We ran v2-sregTM on Ni6PtPd (space group Fm-3m) and found that its density of states within about 0.2 eV of the Fermi level is 1.234 states/eV per atom, its spin polarisation near the Fermi level is -75.07 % and its largest spin moment on one atom is 0.711 μB.